Simulation summary

1. La3Nb2N6 (I4/mmm), interstitial He: r²SCAN binding energy of one added He atom -0.90 eV, volume that one added He atom takes up 3.4 Å³, change of the cell's net moment with one He atom added 0.00 μB